1. (01-12)-oriented Pt4SnGe3Te4 surface (space group R3): r2SCAN+rVV10 (remark: may be polar) E_surf 1.23 J/m^2
2. LaHf2Ir2 (space group I4/mmm), (100) surface, 4.5 Å film: PET-OMAD-S (machine-learned potential) E_surf 1.50 J/m^2